Ni2Pd4As3 (space group #38) by r²SCAN -> cell volume V (Z = 2) 259.6 Å³
SnH2Br2 (space group #15) by r²SCAN+D3(BJ) -> volume of the unit cell (40 atoms) 922.8 Å³
Ge2Sn (space group #164) by GFN1-xTB (tight binding) -> unit-cell volume (Z = 2) 161.3 Å³
B1 BaO by PET-OMAD-S (machine-learned potential) -> unit cell volume 167.3 Å³, number of atoms in the cell 8
Ni2ScSbO6 (space group R3) by r²SCAN -> cell volume V (hexagonal axes, Z = 3) 324.0 Å³, volume per atom 10.80 Å³
YAl2 (space group #191) by LDA -> volume of the unit cell 59.84 Å³, number of atoms in the cell 3
AlB2P2Sb (space group #156) by GGA-PBEsol -> unit cell volume 99.56 Å³, number of atoms in the cell 6, volume per atom 16.59 Å³
Rb2LiBS3 (space group #5) by r²SCAN+rVV10 -> volume of the conventional unit cell 698.3 Å³, number of atoms in the cell 28, volume per atom 24.94 Å³
SrBiO2Br (space group I4mm) by GGA-PBE -> unit-cell volume 221.2 Å³, number of atoms in the cell 10
CsZr3N4 (space group #166) by r²SCAN+rVV10 -> conventional cell volume (hexagonal axes) 349.9 Å³, number of formula units Z 3
C8H12P4 (space group #2) by rVV10 -> conventional cell volume (Z = 1) 291.5 Å³
ZrTa2Ga2C2 (space group #194) by r²SCAN -> unit cell volume (Z = 2) 209.0 Å³
Mg2Sc2Pd3Pt9 (space group #139) by GGA-PBEsol -> volume of the conventional unit cell 485.3 Å³, number of formula units Z 2
ZnSi2PN5 (space group #8) by r²SCAN -> cell volume V (Z = 2) 193.0 Å³
PtCo2NiB4 (space group #6) by GGA-PBEsol -> cell volume (Z = 1) 67.38 Å³
Mg2PdSn (space group Pmmn) by r²SCAN -> unit cell volume (Z = 2) 149.3 Å³